Co–Nb–B–P metallic glass (57 at.% Co, 15 at.% Nb, 12 at.% B and 16 at.% P); r²SCAN (remark: a learned potential made the glass; this method failed its lab check); vibrational thermal conductivity at 300 K 0.73 W/(m K)
amorphous Fe74B13Co7Nb6; r²SCAN (remark: a learned potential made the glass; this method failed its lab check); vibrational thermal conductivity at 300 K 0.90 W/(m K)
Co–Hf–Zr metallic glass (73 at.% Co, 20 at.% Hf and 7 at.% Zr); r²SCAN (remark: a learned potential made the glass; this method failed its lab check); vibrational thermal conductivity at 300 K 0.57 W/(m K)